1. Ba<sub>3</sub>GeO<sub>5</sub>(101) [I4/mcm]: DFT (r2SCAN) specific surface energy 0.7 J m-2
2. ordered Cu<sub>3</sub>Ta<sub>0.2</sub>Nb<sub>0.8</sub>S<sub>4</sub>(01-18) [R3m]: DFT (r2SCAN) (remark: may be polar) specific surface energy 0.6 J m-2
3. Ca<sub>7</sub>Ge<sub>3</sub>N<sub>2</sub>(010) [Cmmm]: DFT (r2SCAN) specific surface energy 0.8 J m-2
4. W2B [I4/mcm], (103) surface: DFT (r2SCAN) specific surface energy 3.5 J m-2
5. Nb2NiAs [P21/m], (001) surface, no spin: DFT (r2SCAN) specific surface energy 2.1 J m-2
6. MgCu2SiSe3Te [Cm], (010) surface, 16.3 Å film: optPBE-vdW (remark: doubtful: it includes the strain energy of another functional's geometry) specific surface energy 0.6 J m-2
7. Li3Ta8Ir8Al3Sn5 [Cm], (021) surface: DFT (r2SCAN) (remark: may be polar) specific surface energy 2.3 J m-2
8. Nd<sub>2</sub>Zn<sub>5</sub>Sn intermetallic [Cmcm], (100) slab, Nd<sub>2</sub>Zn<sub>5</sub>Sn-terminated, with Nd<sub>2</sub>Zn<sub>5</sub>Sn beneath: DFT (r2SCAN) specific surface energy 1.3 J m-2
9. CaAl2Si2-type BaMg<sub>2</sub>As<sub>2</sub>(10-10), terminated by a half layer of Ba, with MgAs beneath: r²SCAN+rVV10 specific surface energy 0.9 J m-2
10. Ti<sub>3</sub>Sn intermetallic [Pm-3n], (221) slab: DFT (r2SCAN) specific surface energy 1.8 J m-2
11. copper indium selenide (CuIn<sub>3</sub>Se<sub>5</sub>) [C222<sub>1</sub>], (150) slab: DFT (r2SCAN) specific surface energy 0.4 J m-2
12. scandium nickel silicide (ScNi<sub>3</sub>Si<sub>2</sub>) [C2/m], (401) slab: DFT (r2SCAN) specific surface energy 2.0 J m-2
13. BaYAlTiO6 [Pc], (100) surface: DFT (r2SCAN) (remark: may be polar) specific surface energy 1.8 J m-2
14. barium strontium vanadium oxide (BaSr<sub>2</sub>V<sub>2</sub>O<sub>8</sub>) [R-3m], (10-11) slab, terminated by a half layer of Ba, with Sr beneath: DFT (r2SCAN) specific surface energy 0.7 J m-2
15. MgB<sub>2</sub>C<sub>2</sub>(010) [Pnnm]: DFT (r2SCAN) specific surface energy 1.5 J m-2
16. Mn2TiO4 [P4322], (110) surface, ending in half a plane of Mn over O: r²SCAN+U specific surface energy 1.0 J m-2
17. lithium indium germanide (Li<sub>2</sub>In<sub>3</sub>Ge<sub>3</sub>) [Imm2], (010) slab: DFT-PBEsol specific surface energy 0.7 J m-2
18. smirnite (Bi<sub>2</sub>O<sub>2</sub>(TeO<sub>3</sub>)), (100) slab, terminated by 2 O, with Bi beneath: r²SCAN+rVV10 specific surface energy 0.3 J m-2
19. palladium zinc silicide (Pd<sub>5</sub>Zn<sub>2</sub>Si) [Pbam], (100) slab, 13.4 Å film: hybrid DFT (HSE06) (remark: doubtful: it includes the strain energy of another functional's geometry) specific surface energy 1.3 J m-2
20. iron cobalt antimonide (FeCoSb) [F-43m], (110) slab: DFT (r2SCAN) specific surface energy 1.5 J m-2
21. lanthanum nickel hydride (LaNiH<sub>4</sub>) [Cmcm], (111) slab, no spin: DFT (r2SCAN) specific surface energy 0.8 J m-2
22. Cr3B2 [P4/mbm], (100) surface, ending in half a plane of Cr over B: DFT (r2SCAN) specific surface energy 3.3 J m-2
23. LiPb<sub>3</sub> intermetallic [I4/mmm], (101) slab: DFT (r2SCAN) specific surface energy 0.4 J m-2
24. ordered Ga<sub>0.25</sub>Al<sub>0.75</sub>N(230) [Pmn2<sub>1</sub>]: DFT (r2SCAN) specific surface energy 2.4 J m-2